Within vdW-DF3-opt2, Sc2HfNiCu2Al3 (space group Ima2) (remark: doubtful: it includes the strain energy of another functional's geometry) is found to have an energy relative to the Amm2 order of -3.108 meV/atom.